DFT results

chalcopyrite AgInS$_{2}$ (I$\bar{4}$2d, tetragonal) by r2SCAN+rVV10 -> total magnetic moment per atom 0.00 Bohr magnetons per atom
CoO$_{6}$TeTi (P$\bar{3}$1c, trigonal) by r2SCAN+U -> total magnetic moment per atom 0.00 Bohr magnetons per atom
AlBaO$_{6}$Ti$_{2}$ (Cm, monoclinic), -1% uniaxial strain along [001] by DFT-r2SCAN -> total magnetic moment per atom 0.10 Bohr magnetons per atom
Ba$_{4}$LaSr$_{15}$ (P4/mmm, tetragonal) by DFT-r2SCAN -> total magnetic moment per atom 0.07 Bohr magnetons per atom
NiSbZr$_{2}$ (P2$_{1}$/m, monoclinic) by DFT-r2SCAN -> total magnetic moment per atom 0.00 Bohr magnetons per atom
Hf$_{2}$N$_{2}$S (P$\bar{3}$m1, trigonal) by r2SCANh -> total magnetic moment per atom 0.00 Bohr magnetons per atom
Ni2V2O7 (P21/c) by r2SCAN+rVV10 -> total magnetic moment per atom 0.00 Bohr magnetons per atom
Li$_{4}$MgNi$_{3}$O$_{8}$ (P2/c, monoclinic) by r2SCAN+U -> total magnetic moment per atom 0.12 Bohr magnetons per atom